## HfZrS2Te2, sheet, +1.5% uniaxial strain in its plane, at right angles to a shortest lattice vector
DFT-r2SCAN results
transverse strain in the plane: -0.272 %